Within Boltzmann equation in r2SCAN, with Ac's mass set to 27, AlAcO3 (No. 221) (temperature: 300, mass of: Ac, mass: 27.0) is found to have an orientation-averaged phonon thermal conductivity at 300 K from the Boltzmann transport equation using r²SCAN and a modified mass for one element of 26.23 W m-1 K-1, a largest principal value of the r2SCAN BTE lattice thermal conductivity tensor at 300 K with the mass of one element artificially altered of 26.23 W m-1 K-1, a κ_lat along the lowest-conductivity axis (T = 300 K, BTE, r²SCAN, mass of one atomic species changed) of 26.23 W m-1 K-1, a r2SCAN-BTE phonon thermal conductivity anisotropy factor (highest/lowest direction) at 300 K after changing the atomic mass of one element of 1.00, a direction-averaged κ_L at 300 K without isotope scattering (r2SCAN phonon BTE, modified atomic mass for one element) of 26.28 W m-1 K-1 and a r²SCAN BTE mode-averaged phonon linewidth normalized by frequency at 300 K with mass substitution on one element of 1.10 %.